* spinel CaCr2O4: r2SCAN+U depth of the other spin channel's band edge below the valence band maximum 1.56 eV, absolute difference between majority- and minority-spin CBM energies 0.07 eV
* C16H18Br2N2NiO2S4 in P-1, #2: r2SCAN+rVV10 depth of the other spin channel's band edge below the valence band maximum 0.90 eV, absolute difference between majority- and minority-spin CBM energies 0.01 eV
* PuHBr4 in P-1, #2: r2SCAN+rVV10 depth of the other spin channel's band edge below the valence band maximum 1.71 eV, absolute difference between majority- and minority-spin CBM energies 1.69 eV
* CaAg2GaF8 in P2/m: r2SCAN meta-GGA depth of the other spin channel's band edge below the valence band maximum 0.30 eV, absolute difference between majority- and minority-spin CBM energies 2.79 eV
* Ca8ZnCo3Si8O28 in P-4, #81: r2SCAN+U depth of the other spin channel's band edge below the valence band maximum 0.04 eV, absolute difference between majority- and minority-spin CBM energies 0.02 eV
* C30H18CuN2O8Re2S10 in P-1, #2: r2SCAN+rVV10 depth of the other spin channel's band edge below the valence band maximum 0.12 eV, absolute difference between majority- and minority-spin CBM energies 0.82 eV
* AgMgCrCl6 in P-31c: r2SCAN+U depth of the other spin channel's band edge below the valence band maximum 0.03 eV, absolute difference between majority- and minority-spin CBM energies 1.22 eV
* C28H28CoN2O12 in P-1, #2: r2SCAN+rVV10 depth of the other spin channel's band edge below the valence band maximum 0.79 eV, absolute difference between majority- and minority-spin CBM energies 0.00 eV
* calcium indium neptunium chloride CaInNpCl6 in P-31c, #163: r2SCAN+U depth of the other spin channel's band edge below the valence band maximum 0.62 eV, absolute difference between majority- and minority-spin CBM energies 0.79 eV
* gadolinium bismuth vanadium oxide GdBi3V4O16 in C222, #21: r2SCAN meta-GGA depth of the other spin channel's band edge below the valence band maximum 0.01 eV, absolute difference between majority- and minority-spin CBM energies 0.00 eV
* CoSb3(PO4)6 in P1, #1: r2SCAN+U depth of the other spin channel's band edge below the valence band maximum 0.06 eV, absolute difference between majority- and minority-spin CBM energies 1.67 eV
* KVSe2 in R-3m: r2SCAN meta-GGA depth of the other spin channel's band edge below the valence band maximum 0.31 eV, absolute difference between majority- and minority-spin CBM energies 1.00 eV